Calculated properties

crystal & symmetry & theory & remark & result \\
\hline
Lu7Bi8MnO32 & C2 & B3LYP & - & unit cell volume 1307 Å³; number of formula units Z 2 \\
BiMgO$_{3}$ & P2$_{1}$/c & DFT-r2SCAN & - & unit cell volume 256.0 Å³; number of formula units Z 4; volume per atom 12.80 Å³ \\
Tc$_{2}$Co & Cmcm & DFT-r2SCAN & - & unit cell volume 157.3 Å³; number of atoms in the cell 12 \\
ZnCd$_{2}$Se$_{3}$ & Cc & PET-OMat-S (machine-learned potential) & - & unit cell volume (24 atoms) 663.4 Å³ \\
RbBaHgBi & F$\bar{4}$3m & DFT-HSE06 & - & unit cell volume (16 atoms) 633.5 Å³; volume per atom 39.60 Å³ \\
BiAs & R3m & MACE-MPA-0 (machine-learned potential) & doubtful: it relaxed to a cell whose proportions differ from the given one's by over 8% & unit cell volume (hexagonal axes) 175.3 Å³; number of formula units Z 3 \\
Hg$_{2}$BrI & I4mm & DFT-PBEsol & - & unit cell volume 257.1 Å³; number of atoms in the cell 8 \\
Mg2YSi2 & I4/mmm & MS1 & - & unit cell volume 202.1 Å³; number of formula units Z 2 \\
LiGaSTe & Pm & DFT-PBE & doubtful: the cell's symmetry or starting geometry may have kept it from a lower structure & unit cell volume 206.1 Å³; number of atoms in the cell 8 \\
Cd$_{2}$Nb$_{2}$O$_{7}$ & Ima2 & DFT-PBEsol & - & unit cell volume (44 atoms) 558.8 Å³ \\
Pt3Ge & Imma & DFT-r2SCAN & - & unit cell volume 245.5 Å³; number of atoms in the cell 16 \\
Li$_{2}$Mg$_{2}$In$_{3}$P$_{5}$ & I$\bar{4}$m2 & r2SCAN+rVV10 & - & unit cell volume (Z = 2) 520.3 Å³ \\